First-principles data

compound  space group  functional  result
Ce2ZnAs4  P-4m2  PBE  conventional cell volume 158.3 Å³; number of atoms in the cell 7
ZrV2TaSi8  C222  PBE  volume of the conventional unit cell 343.5 Å³; number of atoms in the cell 24
ScZr3S6  C2/m  r2SCAN  unit cell volume 412.6 Å³; number of formula units Z 2
Sr2OPo  P4/nmm  PBEsol  volume of the unit cell 218.6 Å³; number of atoms in the cell 8
Cu3Sn  Pm-3m  LDA  volume of the conventional unit cell (4 atoms) 53.47 Å³
SbF3  Fm-3m  PBEsol  volume of the conventional unit cell 174.6 Å³; number of atoms in the cell 16
MgHfAg4  Cmmm  PET-OMAD-S (machine-learned potential)  volume of the unit cell (12 atoms) 210.9 Å³
Ba2CuS3  P-6  PBEsol  unit cell volume 203.3 Å³; number of formula units Z 1; volume per atom 33.88 Å³